Simulation summary

* Hf$_{3}$Co$_{2}$Cu [P4/mmm, tetragonal]: PBEsol cell volume (Z = 1) 92.83 Å³